Computed values

Crystal	Symmetry	System	Theory	Remark	Result
AlInGa2As3Sb	Amm2	-	r2SCAN+SOC	-	energy of mixing from In2Ga2As3Sb and Al2Ga2As3Sb in the Amm2 structure 27.08 meV/atom
sodium lithium scandium sulfide (NaLi2Sc3S6)	C2/m	-	r2SCAN	-	distance to the next valence band 0.00 eV
tin iridium oxide (SnIr2O7)	C2/c	-	r2SCAN+rVV10	-	largest atomic moment 0.31 μB; magnetisation 0.00 T; size of the spin polarisation at Fermi level 0.00 %; lead of parallel spins over the best other order -19 meV per magnetic atom
FePd4Co4	C2/m	-	HSE06	-	net moment 1.43 μB per atom
strontium magnesium tin oxide (Sr2MgSnO5)	Cmc21	-	r2SCAN	-	strongest infrared line 377 cm-1; strongest infrared line's intensity 802 km/mol; total infrared intensity 5515 km/mol; highest polar longitudinal frequency 639 cm-1
Sc2Rh4ZnAl intermetallic	R-3m	-	LDA	-	density of states within about 0.2 eV of the Fermi level 0.337 states/eV per atom
Fm-3m CrN(100)/I4/mcm Ba3TiS5(001) junction	-	-	r2SCAN+rVV10 with HSE06 band edges	-	valence offset (film less substrate) -0.35 eV; conduction offset (film less substrate) -0.93 eV
Sr3Zn2Sn4 intermetallic	C2/m	(010) slab, slab thickness = 9.3 Å	r2SCAN	-	density of states within about 0.2 eV of the Fermi level 0.406 states/eV per atom
LaCrO4F	C2/m	-	r2SCAN	-	energy above hull 11 meV/atom; cohesive energy 5.68 eV/atom; density 3.78 g/cm³
Sr3P3N7	P2/c	at a temperature of 300 K	r2SCAN	-	lattice thermal conductivity 4.9 W/(m K); isotopically pure lattice thermal conductivity 4.9 W/(m K); lattice thermal conductivity in 100 nm grains 3.3 W/(m K); lattice thermal diffusivity 2.4 mm²/s; isochoric heat capacity 2.01 MJ/(m³ K); heat capacity weighted anharmonic linewidth percent of frequency 1.3
non-crystalline (SiO2)0.734(Al2O3)0.107(P2O5)0.077(MgO)0.083	-	-	r2SCAN+rVV10	a learned potential made the glass	electronic dielectric constant 2.21; static dielectric constant 4.41
AgCuZnSiTe4	Pc	-	r2SCANh	-	energy of formation -0.28 eV per atom